{"compound": "GaAl3PAs3", "space_group": "Pm", "method": "PET-OMAD-S (machine-learned potential)", "remark": "without LO-TO splitting", "top optical phonon [cm⁻¹]": 405}
{"compound": "K4InI5", "space_group": "R-3m", "method": "r2SCAN+rVV10", "field gradient Vzz (In) [×10²¹ V/m²]": 0.105, "field gradient's asymmetry (In)": 0.00, "quadrupole coupling size (In) [MHz]": 1.97, "highest NQR line (In) [MHz]": 0.328}
{"compound": "YNiF6", "space_group": "P-1", "method": "r2SCAN+U", "volume [Å³ per atom]": 13.5}
{"compound": "Y3HfAl8", "space_group": "P3m1", "method": "r²SCAN", "field gradient Vzz (Hf) [×10²¹ V/m²]": -2.43, "field gradient's asymmetry (Hf)": 0.00, "quadrupole coupling size (Hf) [MHz]": 198, "highest NQR line (Hf) [MHz]": 42.5}
{"compound": "CaRuP", "space_group": "P4/nmm", "method": "r²SCAN", "bulk modulus [GPa]": 68}
{"compound": "Rb2ZnF5", "space_group": "P4/mmm", "method": "r2SCAN shifted to the HSE06 gap", "calculated onset above band gap [eV]": 0.82, "onset of direct absorption at 10 per μm [eV]": 2.53, "direct absorption at 589 nm [per μm]": 0.025, "efficiency of an ideal solar cell 0.5 μm thick by direct absorption [%]": 8.4}
{"compound": "Cd2SnGeP4", "space_group": "I-4", "system": "temperature: 300, mass of: Cd, mass: 24.3", "method": "Boltzmann equation in r2SCAN, with Cd's mass set to 24.3", "share of the lattice thermal conductivity that is tunnelling between modes at 300 K by the Boltzmann equation in r2SCAN, with one element's mass changed [%]": 0.68, "share of the heat-carrying phonons' scattering that is by four-phonon collisions at 300 K by the Boltzmann equation in r2SCAN, with one element's mass changed [%]": 8.5, "free path beyond which half of the heat is carried at 300 K by the Boltzmann equation in r2SCAN, with one element's mass changed [nm]": 259.0, "lattice thermal conductivity along a at 300 K by the Boltzmann equation in r2SCAN, with one element's mass changed [W/(m K)]": 18.44, "lattice thermal conductivity along b at 300 K by the Boltzmann equation in r2SCAN, with one element's mass changed [W/(m K)]": 18.44, "lattice thermal conductivity along c at 300 K by the Boltzmann equation in r2SCAN, with one element's mass changed [W/(m K)]": 18.66}
{"compound": "Na2HoTmS4", "space_group": "P2/m", "method": "r2SCAN shifted to the HSE06 gap", "refractive index at 589 nm (perpendicular to the ab plane)": 2.22, "refractive index at 589 nm (along b)": 2.36, "refractive index at 589 nm (along a)": 2.36}
{"compound": "MgZnGe", "space_group": "P4/nmm", "method": "r²SCAN", "electrons per atom (filled shells, Zn 3d)": 10, "band centre from the Fermi level (filled shells, Zn 3d) [eV]": -8.17, "electrons per atom (filled shells, Ge 4s)": 1.7, "band centre from the Fermi level (filled shells, Ge 4s) [eV]": -9.04, "electrons per atom (filled shells, Ge 4p)": 4.3, "band centre from the Fermi level (filled shells, Ge 4p) [eV]": -3.25}
{"compound": "MoSn2S2Se4", "space_group": "C2/m", "method": "HSE", "net moment [μB per atom]": 0.22}
{"compound": "PtRh2Cd", "space_group": "Cmmm", "system": "at the lattice parameters of PtRh2Zn", "method": "PET-MAD-S 1.6 (machine-learned potential)", "remark": "without LO-TO splitting", "top optical phonon [cm⁻¹]": 291}
{"compound": "Tl4O4Cl2IBr", "space_group": "Fmm2", "method": "SOGGA11", "mean electron mass [electron masses]": 0.32}
{"compound": "YPdAl4Ge2", "space_group": "R-3m", "method": "r²SCAN", "density [g/cm³]": 4.80, "energy above competing phases [meV/atom]": -53, "cohesive energy [eV/atom]": 4.40, "states at Fermi level [per eV per atom]": 0.19}
{"compound": "ordered Hf1.5Ti0.5Rh", "space_group": "P4mm", "method": "DFT-LDA", "density of states within about 0.2 eV of the Fermi level [states/eV per atom]": 0.676}
{"compound": "Ca2ZnSn2", "space_group": "C2/m", "method": "r²SCAN", "states at Fermi level with spin-orbit coupling [per eV per atom]": 0.21}
{"compound": "LuAuAg", "space_group": "I4mm", "method": "HSE", "energy of formation [eV per atom]": -0.64}